r2SCAN run on tetragonal Th2Au2Sn [P4/mbm] finished: volume per atom = 25.6 A^3/atom
PBEsol run on cubic Ti3Fe3N [Fd-3m] finished: volume per atom = 11.5 A^3/atom